Ni7O8 (#11)
functional: r²SCAN+U
magnetic moment: 0.00 μB/formula unit

ScY5O9 (#8)
functional: r²SCAN
total magnetic moment: 0.00 μB/formula unit